DFT results

| crystal | symmetry | functional | remark | calculated energy depth to which empty surface states extend into the bandgap [eV] | calculated extent of occupied surface states into the band gap [eV] | calculated portion of the bandgap spanned by surface states [eV] |
|---|---|---|---|---|---|---|
| FeSbS | P21/c | a search for surface states (r²SCAN) | may differ on a face or cut of like energy | 0.35 | 0.29 | 0.64 |